Calculated properties

* Ca$_{5}$As$_{4}$P$_{4}$ [C2/m, No. 12], 300 K: r²SCAN intragrain lattice thermal conductivity along a for a grain size of 100 nm 2.4 W m-1 K-1, b-axis lattice thermal conductivity of a single 100 nm grain 2.0 W m-1 K-1, phonon thermal conductivity in the c direction inside one 100 nm grain 2.7 W m-1 K-1
* YMn3B4O12 [R3], at 600 K: r2SCAN+U intragrain lattice thermal conductivity along a for a grain size of 100 nm 2.3 W m-1 K-1, b-axis lattice thermal conductivity of a single 100 nm grain 2.3 W m-1 K-1, phonon thermal conductivity in the c direction inside one 100 nm grain 2.1 W m-1 K-1
* Mg2CdZn2Se5 [Imm2], at 300 K: r2SCAN+rVV10 intragrain lattice thermal conductivity along a for a grain size of 100 nm 4.7 W m-1 K-1, b-axis lattice thermal conductivity of a single 100 nm grain 2.2 W m-1 K-1, phonon thermal conductivity in the c direction inside one 100 nm grain 3.1 W m-1 K-1
* Al5P3S3 [Pmm2], at 600 K: r²SCAN intragrain lattice thermal conductivity along a for a grain size of 100 nm 11 W m-1 K-1, b-axis lattice thermal conductivity of a single 100 nm grain 3.8 W m-1 K-1, phonon thermal conductivity in the c direction inside one 100 nm grain 5.8 W m-1 K-1
* Ba$_{2}$CoSbO$_{6}$ [I4/mmm, No. 139], 600 K: r2SCAN+U intragrain lattice thermal conductivity along a for a grain size of 100 nm 1.9 W m-1 K-1, b-axis lattice thermal conductivity of a single 100 nm grain 1.9 W m-1 K-1, phonon thermal conductivity in the c direction inside one 100 nm grain 2.9 W m-1 K-1
* columbite-type manganese(II) tantalate, 600 K: r2SCAN+U intragrain lattice thermal conductivity along a for a grain size of 100 nm 2.0 W m-1 K-1, b-axis lattice thermal conductivity of a single 100 nm grain 2.2 W m-1 K-1, phonon thermal conductivity in the c direction inside one 100 nm grain 3.3 W m-1 K-1
* PbCrO(BO$_{3}$) [Pnma, No. 62], 300 K: r2SCAN+U intragrain lattice thermal conductivity along a for a grain size of 100 nm 2.6 W m-1 K-1, b-axis lattice thermal conductivity of a single 100 nm grain 5.4 W m-1 K-1, phonon thermal conductivity in the c direction inside one 100 nm grain 3.6 W m-1 K-1
* iron metagermanate clinopyroxene, 300 K: r2SCAN+U intragrain lattice thermal conductivity along a for a grain size of 100 nm 4.3 W m-1 K-1, b-axis lattice thermal conductivity of a single 100 nm grain 3.7 W m-1 K-1, phonon thermal conductivity in the c direction inside one 100 nm grain 5.9 W m-1 K-1
* K$_{2}$CdSn [Cmcm, No. 63], 300 K: r²SCAN intragrain lattice thermal conductivity along a for a grain size of 100 nm 0.50 W m-1 K-1, b-axis lattice thermal conductivity of a single 100 nm grain 0.57 W m-1 K-1, phonon thermal conductivity in the c direction inside one 100 nm grain 0.80 W m-1 K-1
* La$_{2}$CrO$_{2}$Se$_{2}$ [P$\bar{1}$, No. 2], 600 K: r²SCAN intragrain lattice thermal conductivity along a for a grain size of 100 nm 1.6 W m-1 K-1, b-axis lattice thermal conductivity of a single 100 nm grain 1.7 W m-1 K-1, phonon thermal conductivity in the c direction inside one 100 nm grain 1.1 W m-1 K-1
* Na2BeF4 [P21/c], at 300 K: r²SCAN intragrain lattice thermal conductivity along a for a grain size of 100 nm 1.4 W m-1 K-1, b-axis lattice thermal conductivity of a single 100 nm grain 1.1 W m-1 K-1, phonon thermal conductivity in the c direction inside one 100 nm grain 1.3 W m-1 K-1
* SrBe3O4 [P-62c], at 300 K: r²SCAN intragrain lattice thermal conductivity along a for a grain size of 100 nm 7.7 W m-1 K-1, b-axis lattice thermal conductivity of a single 100 nm grain 7.7 W m-1 K-1, phonon thermal conductivity in the c direction inside one 100 nm grain 7.2 W m-1 K-1
* Rb$_{3}$V$_{5}$O$_{14}$ [P31m, No. 157], 300 K: r²SCAN intragrain lattice thermal conductivity along a for a grain size of 100 nm 1.3 W m-1 K-1, b-axis lattice thermal conductivity of a single 100 nm grain 1.3 W m-1 K-1, phonon thermal conductivity in the c direction inside one 100 nm grain 0.43 W m-1 K-1
* thorium nitride iodide [P4/nmm, No. 129], 600 K: r2SCAN+rVV10 intragrain lattice thermal conductivity along a for a grain size of 100 nm 4.7 W m-1 K-1, b-axis lattice thermal conductivity of a single 100 nm grain 4.7 W m-1 K-1, phonon thermal conductivity in the c direction inside one 100 nm grain 0.42 W m-1 K-1
* TlRaIO$_{6}$ [P312, No. 149], 300 K: r²SCAN intragrain lattice thermal conductivity along a for a grain size of 100 nm 1.6 W m-1 K-1, b-axis lattice thermal conductivity of a single 100 nm grain 1.6 W m-1 K-1, phonon thermal conductivity in the c direction inside one 100 nm grain 1.2 W m-1 K-1
* SrTaF$_{7}$ [P2$_{1}$/m, No. 11], 300 K: r²SCAN intragrain lattice thermal conductivity along a for a grain size of 100 nm 1.0 W m-1 K-1, b-axis lattice thermal conductivity of a single 100 nm grain 1.0 W m-1 K-1, phonon thermal conductivity in the c direction inside one 100 nm grain 1.1 W m-1 K-1